crystal & symmetry & theory & phonon contribution to the entropy (T = 50 K) [J/(mol K)] & phonon contribution to the entropy (T = 100 K) [J/(mol K)] & phonon contribution to the entropy (T = 200 K) [J/(mol K)] & phonon contribution to the entropy (T = 298 K) [J/(mol K)] & phonon contribution to the entropy (T = 600 K) [J/(mol K)] & phonon contribution to the entropy (T = 1000 K) [J/(mol K)] \\
\hline
B6 O12 Se1 Zn4 & I$\bar{4}$3m & r2SCAN & 14 & 64 & 184 & 297 & 582 & 844 \\